Within DFT-r2SCAN, Cu2ZnO4 in I41/amd is found to have a calculated least direct gap slope with log volume of 1.83 eV and a hydrostatic bulk modulus of 81.5 GPa.

Within DFT-r2SCAN, YPd4Sn3 in Pm is found to have a states at Fermi level with spin-orbit coupling of 0.37 per eV per atom.

Ga4AlBSb6 in P3m1 was studied in MGGAC (remark: doubtful: so small a gap may close between the k-points), where its calculated band gap equals 0.02 eV.

Within DFT-r2SCAN, LiTbS2 in R-3m is found to have a field gradient Vzz (Li) of 0.022 ×10²¹ V/m², a field gradient's asymmetry (Li) of 0.00, a quadrupole coupling size (Li) of 0.021 MHz, a highest NQR line (Li) of 0.011 MHz, a field gradient Vzz (S) of -0.29 ×10²¹ V/m² and a field gradient's asymmetry (S) of 0.00.

Within DFT-r2SCAN, Sr2ZnAl2 in Immm is found to have an interband ε2 (3 eV) of 7.4 and an interband ε2 (5 eV) of 4.1.

Ba2Sb2O7 in Imma was studied in DFT-r2SCAN, where its elastic constant (C44) equals 85.4 GPa, its elastic constant (C55) equals 61.5 GPa and its elastic constant (C66) equals 94.7 GPa.

Within DFT-HSE06, a K interstitial (K_i) in low quartz (SiO2) (remark: the host may rearrange around K_i(-1); shallow levels aren't counted) is found to have a lowest stable charge of -1 e.

Within r2SCAN+U, a neutral vacant W site (VW) in Ba2NbWO6 in Fm-3m (W-rich) is found to have a formation energy of 0.47 eV.

Within DFT-r2SCAN, Na4NpO4(OH)3·2H2O in P-1 is found to have an energy above hull of 1 meV/atom, a cohesive energy of 4.10 eV/atom, a density of 3.46 g/cm³ and a formation energy with spin-orbit coupling of -1.709 eV/atom.

the WSe2 (0001) (P6_3/mmc)/Se (10-10) (P3_121) interface was studied in r2SCAN+rVV10 with HSE06 band edges, where its valence offset (film less substrate) equals 0.262 eV and its conduction offset (film less substrate) equals 0.102 eV.

Within r2SCAN shifted to the HSE06 gap, rhombohedral Cr2S3 is found to have a calculated onset above band gap of 0.07 eV, an onset of direct absorption at 10 per μm of 1.96 eV, a direct absorption at 589 nm of 16 per μm and an efficiency of an ideal solar cell 0.5 μm thick by direct absorption of 31.1 %.

KBaScCl6 in P-31c was studied in r2SCAN+rVV10, where its hole mass (in the ab plane) equals 6.1 m_e and its hole mass (along c) equals 1.4 m_e.